DFT results

crystal	space group	theory	result
Al2SeS2	Cc	r2SCAN+rVV10	unit cell volume 448.2 Å³; number of atoms in the cell 20
AcH3	P63/m	r2SCAN meta-GGA	cell volume V 145.4 Å³; number of atoms in the cell 8
Hf2ZrVO8	Pmm2	MACE-MPA-0 (machine-learned potential)	volume of the conventional unit cell (Z = 1) 242.0 Å³
Cs3AuO	P63/mmc	GGA-PBEsol	cell volume V (Z = 2) 358.5 Å³
BaSrHf2O6	Amm2	MACE-MPA-0 (machine-learned potential)	cell volume 289.8 Å³; number of formula units Z 2
CaFeSi2O6	C2/c	r2SCAN+U	cell volume V 452.4 Å³; number of atoms in the cell 40; volume per atom 11.31 Å³
InBN2	R3m	PET-OMAD-S (machine-learned potential)	conventional cell volume (hexagonal axes) 125.6 Å³; number of atoms in the cell 12
CuZrSbO5	Cc	r2SCAN+rVV10	unit cell volume (Z = 4) 388.5 Å³
Ca3BN3	P4/mmm	HSE06 hybrid DFT	cell volume (Z = 1) 102.6 Å³
TiS3	P21/m	PBE+D3(BJ)	conventional cell volume (Z = 2) 142.1 Å³
Pd2AgHg	I4/mmm	r2SCAN meta-GGA	unit cell volume 267.7 Å³; number of formula units Z 4; volume per atom 16.73 Å³
CoIrNi2Si4	Pm	GFN1-xTB (tight binding)	unit-cell volume (Z = 1) 110.5 Å³
ReB2	R-3m	HSE06 hybrid DFT	unit cell volume (hexagonal axes, Z = 6) 158.1 Å³
WMoGeSi3	Pm	PET-MAD-S 1.6 (machine-learned potential)	unit cell volume 164.7 Å³; number of atoms in the cell 12
LuSeF	P63/mmc	GGA-PBEsol	unit cell volume (6 atoms) 102.5 Å³
KSbV2O8	R-3	GGA-PBE	unit cell volume (hexagonal axes) 585.4 Å³; number of formula units Z 3
Na2ZnBr4	Pnma	r2SCANh	cell volume (Z = 4) 831.9 Å³
NaB2F7	C2	GGA-PBE	unit cell volume 352.6 Å³; number of atoms in the cell 20
CoNi3Si2	P-3m1	GGA-PBE	volume of the conventional unit cell (Z = 1) 65.39 Å³
CSi9	Imm2	GGA-PBEsol	cell volume (Z = 2) 353.9 Å³
RbBaSr3MgSbTe4	P4/nmm	r2SCAN meta-GGA	unit cell volume 849.4 Å³; number of formula units Z 2
BaPdAl	P4/nmm	r2SCAN+rVV10	cell volume (Z = 2) 163.9 Å³
Sr2Ca2Sb2S	I4/mmm	HSE06 hybrid DFT	volume of the conventional unit cell (Z = 2) 461.5 Å³
TaVIr2	I-4m2	HSE06 hybrid DFT	unit-cell volume 117.6 Å³; number of atoms in the cell 8; volume per atom 14.69 Å³